{"formula": "orthorhombic Ag1 Al1 B4", "sg": "#71", "xc": "SevenNet-l3i5 (machine-learned potential)", "cell volume V (Z = 2) [Å³]": 119.3}
{"formula": "Ni2PtCu2Al5", "sg": "P4/mmm", "xc": "r2SCAN", "cell volume V [Å³]": 127.3, "number of atoms in the cell": 10}
{"formula": "L12 Pt₃In", "sg": "#221", "xc": "SevenNet-0 (machine-learned potential)", "cell volume V [Å³]": 66.60, "number of formula units Z": 1}
{"formula": "monoclinic Ag2 O6 P1 V1", "sg": "#12", "xc": "PET-MAD-S 1.6 (machine-learned potential)", "cell volume V (40 atoms) [Å³]": 490.2, "volume per atom [Å³]": 12.26}